{"compound": "Sc2In intermetallic", "space_group": "#194", "method": "PET-OMAD-S (machine-learned potential)", "cell volume (Z = 2) [Å³]": 133.6, "volume per atom [Å³]": 22.27}
{"compound": "Au2Pb5 intermetallic", "space_group": "#166", "method": "HSE06 hybrid DFT", "unit cell volume (hexagonal axes, Z = 3) [Å³]": 612.3}
{"compound": "antifluorite Li2Te", "space_group": "Fm-3m", "method": "r2SCAN+rVV10", "cell volume V [Å³]": 272.2, "number of formula units Z": 4}
{"compound": "CaPd9Hg2 intermetallic", "space_group": "#166", "method": "r2SCAN meta-GGA", "unit cell volume (hexagonal axes, Z = 3) [Å³]": 634.0}
{"compound": "Ti5WAu2 intermetallic", "space_group": "#115", "method": "r2SCAN meta-GGA", "conventional cell volume (8 atoms) [Å³]": 130.0}
{"compound": "SrO2", "space_group": "C2/c", "method": "PET-OMat-S (machine-learned potential)", "cell volume [Å³]": 187.6, "number of formula units Z": 4}
{"compound": "Cu3Mg", "space_group": "Pm-3m", "method": "optB86b-vdW", "cell volume [Å³]": 52.52, "number of formula units Z": 1}
{"compound": "Ru3CoPtNi intermetallic", "space_group": "#99", "method": "DFT (PBEsol)", "unit cell volume (6 atoms) [Å³]": 75.95}
{"compound": "Bi1 O6 Sb1 Sr1", "space_group": "#149", "method": "r2SCAN+rVV10", "volume of the conventional unit cell [Å³]": 135.5, "number of atoms in the cell": 9, "volume per atom [Å³]": 15.06}
{"compound": "CdZnSb4", "space_group": "P41", "method": "r2SCAN meta-GGA", "cell volume V (24 atoms) [Å³]": 803.8, "volume per atom [Å³]": 33.49}
{"compound": "TaAl", "space_group": "Pm-3m", "method": "DFT (PBEsol)", "unit-cell volume [Å³]": 32.64, "number of formula units Z": 1, "volume per atom [Å³]": 16.32}
{"compound": "Ba2TaO4", "space_group": "I4/mmm", "method": "r2SCAN meta-GGA", "conventional cell volume [Å³]": 224.5, "number of formula units Z": 2}
{"compound": "Au6 Ge5 In2 Sn3 Sr4", "space_group": "#42", "method": "PET-OMAD-S (machine-learned potential)", "unit-cell volume [Å³]": 1833, "number of atoms in the cell": 80}
{"compound": "Al3 As1 P4 Sb2", "space_group": "#160", "method": "MACE-MPA-0 (machine-learned potential)", "volume of the unit cell (hexagonal axes) [Å³]": 757.9, "number of formula units Z": 3}
{"compound": "Ga1 I1 O1", "space_group": "#129", "method": "r2SCAN+D4", "unit cell volume (Z = 2) [Å³]": 133.6}
{"compound": "ZrTiZnGa intermetallic", "space_group": "#119", "method": "r2SCAN+SOC", "unit cell volume [Å³]": 135.2, "number of atoms in the cell": 8}
{"compound": "Ta5Ni", "space_group": "P2/m", "method": "r2SCAN meta-GGA", "unit cell volume [Å³]": 100.7, "number of atoms in the cell": 6}
{"compound": "Lu2Ni4SiP3", "space_group": "P4mm", "method": "r2SCAN meta-GGA", "cell volume V [Å³]": 136.3, "number of formula units Z": 1}
{"compound": "MnFe3Pt2Co2 intermetallic", "space_group": "#47", "method": "PET-OMat-S (machine-learned potential)", "volume of the conventional unit cell (Z = 1) [Å³]": 103.2}
{"compound": "lithium magnesium oxide (Li2Mg2O3)", "space_group": "#166", "method": "r2SCAN meta-GGA", "unit cell volume (hexagonal axes) [Å³]": 181.2, "number of atoms in the cell": 21, "volume per atom [Å³]": 8.630}
{"compound": "ferroelectric lithium niobate", "space_group": "#161", "method": "SCAN", "cell volume (hexagonal axes) [Å³]": 315.6, "number of formula units Z": 6, "volume per atom [Å³]": 10.52}
{"compound": "Al2 As1 La1 O6", "space_group": "#155", "method": "r2SCAN meta-GGA", "unit-cell volume (hexagonal axes) [Å³]": 312.0, "number of formula units Z": 3, "volume per atom [Å³]": 10.40}
{"compound": "magnesium iron rhodium phosphide (Mg4FeRh6P6)", "space_group": "#229", "method": "r2SCAN meta-GGA", "cell volume [Å³]": 472.3, "number of atoms in the cell": 34}
{"compound": "C1 Fe4 Mn4 O1", "space_group": "#47", "method": "SevenNet-l3i5 (machine-learned potential)", "remark": "doubtful: it relaxed to a cell whose proportions differ from the given one's by over 8%", "unit cell volume [Å³]": 98.35, "number of formula units Z": 1, "volume per atom [Å³]": 9.835}
{"compound": "CsSnF3", "space_group": "R3m", "method": "DFT (PBE)", "volume of the unit cell (hexagonal axes) [Å³]": 361.4, "number of formula units Z": 3}
{"compound": "HfN (hafnium nitride)", "space_group": "#194", "method": "DFT (PBE)", "unit cell volume (Z = 2) [Å³]": 47.17}
{"compound": "chalcopyrite copper gallium diselenide", "method": "optB88-vdW", "volume of the unit cell (16 atoms) [Å³]": 362.7}
{"compound": "francium aluminum telluride (FrAlTe2)", "space_group": "#194", "method": "mBEEF", "unit cell volume (8 atoms) [Å³]": 277.5}
{"compound": "Cu2CdSiSe2Te2", "space_group": "C2", "method": "DFT-LDA", "unit-cell volume [Å³]": 386.4, "number of formula units Z": 2}
{"compound": "S1 Se1 Zr4", "space_group": "#12", "method": "r2SCAN meta-GGA", "unit-cell volume [Å³]": 508.8, "number of formula units Z": 4}
{"compound": "rutile titanium dioxide", "method": "PET-MAD-S 1.6 (machine-learned potential)", "unit cell volume (Z = 2) [Å³]": 62.41}
{"compound": "beryllium lithium bromide (BeLi2Br4)", "space_group": "#121", "method": "r2SCAN meta-GGA", "conventional cell volume (Z = 2) [Å³]": 368.3}